Calculations on Y2Ni4SbAs3 in P-4m2, No. 115 with r2SCAN yield a reflectance at 450 nm of 47 %, a reflectance at 550 nm of 50 %, a reflectance at 633 nm of 49 % and a reflectance at 650 nm of 49 %.
Calculations on H at an interstitial site in Hg2P3Cl in C2/c, No. 15 with r2SCAN with HSE06 band edges yield a (+1/-1) defect level above the top of the valence band of 1.48 eV and a (+1/-1) defect level below the bottom of the conduction band of 0.26 eV.
With r2SCAN, we obtain for CsNaSiF6 in P312, No. 149 an average electron effective mass of 0.62 m_e.
Calculations on Y6Ru5Ga in Immm, No. 71 with r2SCAN yield a ΔHf of -0.39 eV atom⁻¹.
With PBEsol, we obtain for the (103) facet of CaPd2Ga2 in I4/mmm, No. 139 an electron work function of 4.00 eV.
With TASK, we obtain for Cr substituting for B in cubic BAs in F-43m (1 in 27) a net magnetic moment of the simulation cell (spin only) of 3 Bohr magnetons and a maximum local spin moment of 3.050 Bohr magnetons.
With r2SCAN, we obtain for V2Ru5Ge in Pbam, No. 55 an ε2^inter(0.5 eV) of 49, an ε2^inter(0.75 eV) of 48, an ε2^inter(1 eV) of 41, an ε2^inter(1.25 eV) of 45, an ε2^inter(1.5 eV) of 54 and an ε2^inter(2 eV) of 50.
Calculations on Cs2WS4 in Pnma with r2SCAN+rVV10 yield an rms displacement of S along the a axis at 298 K of 0.162 Å, an rms vibrational amplitude of S in the b direction at 298 K of 0.164 Å and a √⟨u_c²⟩ of S at 298 K of 0.175 Å.